First-principles data

## Ti₃Mn₆ZnAl₂ [Immm, #71]
GGA-PBE results
density: 6.19 g/cm³
energy above competing phases: 70 meV/atom
cohesive energy: 4.15 eV/atom
states at Fermi level: 0.53 per eV per atom

## 2H-carborundum [P6₃mc, #186]
GGA-PBEsol results
lowest optical phonon at the zone centre (negative if imaginary): 253.3 cm⁻¹
mean lattice thermal conductivity at 300 K: 499.1 W/(m K)
lattice thermal conductivity across the c axis at 300 K: 519.4 W/(m K)
lattice thermal conductivity along the c axis at 300 K: 458.7 W/(m K)
mean lattice thermal conductivity at 300 K with a single isotope of each element: 564.5 W/(m K)
measured: SiC (4H, P63mc): thermal conductivity = 4.9 W/(cm K) (300 K), thermal conductivity = 345 W/(m K) (single crystal, along c, 300 K, semi-insulating); SiC (α, P63mc): thermal conductivity = 490 W/(m K) (in the basal plane)

## WZ aluminium arsenide
GGA-PBE results
hole mass (harmonic mean over directions): 0.273 m_e

## MoTc₃Al₂B₄ [Amm2, #38]
r²SCAN results
formation energy: -0.5 eV/atom

## RbIF2 [C2/m]
an optimally tuned hybrid (PBE-based, with a spin-orbit correction) results
calculated excess of the least direct gap over the band gap, by the optimally tuned hybrid: 0.18 eV

## 2H-stannic sulfide, 2D form, layer count 2
SevenNet-0+D3(BJ) (machine-learned potential) results
cleavage energy: 0.3 J/m2

## titanyl fluoride [Cc, #9]
r²SCAN results
electronic permittivity: 3.80

## disodium selenide [P6̄2m, #189]
r2SCAN+rVV10 results
net magnetic moment: 0.0 μB/atom